formula; symmetry; theory; remark; result
hexagonal CaNi4B; P6/mmm; r2SCAN; -; "S_vib at 50 K 10.8 J/(mol K); S_vib at 100 K 43.8 J/(mol K); S_vib at 200 K 109.8 J/(mol K); S_vib at 298 K 159.0 J/(mol K); S_vib at 600 K 255.6 J/(mol K); S_vib at 1000 K 330.0 J/(mol K)"
monoclinic IrSiTe; P21/c; r2SCAN; -; "molar heat capacity at constant volume at 50 K 15.6 J/(mol K); molar heat capacity at constant volume at 100 K 39.3 J/(mol K); molar heat capacity at constant volume at 200 K 60.3 J/(mol K); molar heat capacity at constant volume at 298 K 67.2 J/(mol K); molar heat capacity at constant volume at 600 K 72.9 J/(mol K); molar heat capacity at constant volume at 1000 K 74.1 J/(mol K)"
monoclinic HfV2PtS8; C2/m; PBEsol+DMFT; -; coefficient of the T-linear term in the electronic heat capacity 36.06 mJ/(mol K²)
monoclinic CoPtIr2Ge2Si6; Pm; PBEsol+DMFT; -; coefficient of the T-linear term in the electronic heat capacity 8.28 mJ/(mol K²)
Hf3AuC; Cmcm; r2SCAN; -; "energy above the ground-state hull 0.0 meV per atom; atomization energy per atom 6.79 eV atom⁻¹; DOS at the Fermi level 0.43 per eV per atom; Sommerfeld parameter γ from the bare DOS at EF 5.10 mJ/(mol K²); ρ_calc 14.21 g/cm3; energy of formation including the spin-orbit interaction -0.792 eV atom⁻¹"
glassy TiO2–HfO2–PbO (61 mol% TiO2, 31 mol% HfO2, 8 mol% PbO); -; r2SCAN+rVV10; a learned potential made the glass; "vibrational entropy at 300 K 2.30 k_B per atom; ZPVE 70.6 meV per atom"
cubic perovskite RbNiF3; -; r2SCAN+U; -; "S_vib at 50 K 9.0 J/(mol K); S_vib at 100 K 36.5 J/(mol K); S_vib at 200 K 92.5 J/(mol K); S_vib at 298 K 134.5 J/(mol K); S_vib at 600 K 216.5 J/(mol K); S_vib at 1000 K 279.0 J/(mol K)"
orthorhombic Y4AgInO; Cmcm; r2SCAN; -; "energy above the ground-state hull 86 meV per atom; atomization energy per atom 4.65 eV atom⁻¹; DOS at the Fermi level 0.19 per eV per atom; Sommerfeld parameter γ from the bare DOS at EF 3.22 mJ/(mol K²); ρ_calc 5.83 g/cm3"